crystal	space group	method	result
CrBi2K3Se6	C2/m	r2SCAN+rVV10	Cr-projected spin moment magnitude from a calculation with spin-orbit coupling 2.96 Bohr magnetons
InPtCoZr	F-43m	r²SCAN	Co-projected spin moment magnitude from a calculation with spin-orbit coupling 1.80 Bohr magnetons